Computed values

Compound & Space group & Functional & Result \\
\hline
Ca3In2Al & Cmmm & DFT-r2SCAN & cell volume 328.7 Å³; number of atoms in the cell 12 \\
BiSc$_{4}$Se$_{3}$ & Cmmm, No. 65 & DFT-PBEsol & cell volume (16 atoms) 339.4 Å³ \\
pyrite-type AuSb$_{2}$ & - & DFT (LDA) & cell volume 290.8 Å³; number of formula units Z 4 \\
Sc$_{2}$CO & R$\bar{3}$m, No. 166 & DFT-r2SCAN & cell volume (hexagonal axes) 144.6 Å³; number of formula units Z 3 \\
BiAgNa$_{2}$ & Cmcm, No. 63 & r2SCAN+rVV10 & cell volume (16 atoms) 428.5 Å³ \\
NbTiWSi6 & P2 & DFT-r2SCAN & cell volume (9 atoms) 125.3 Å³ \\
IrTe2 & P-3m1 & DFT-r2SCAN & cell volume 75.21 Å³; number of formula units Z 1 \\
RbLaIn2I6 & R3 & r2SCAN+SOC & cell volume (hexagonal axes, 30 atoms) 1506 Å³ \\
1T-SiTe$_{2}$ & - & r2SCAN+SOC & cell volume (3 atoms) 88.35 Å³ \\
MnP-type PdSi & Pnma, No. 62 & MACE-MPA-0 (machine-learned potential) & cell volume 117.7 Å³; number of atoms in the cell 8; volume per atom 14.71 Å³ \\
InLiSeS & I2$_{1}$2$_{1}$2$_{1}$, No. 24 & DFT-HSE06 & cell volume (Z = 4) 391.7 Å³ \\
Ti$_{2}$Hf$_{2}$N$_{3}$ & C2/m, No. 12 & r2SCAN+rVV10 & cell volume 166.9 Å³; number of atoms in the cell 14; volume per atom 11.92 Å³ \\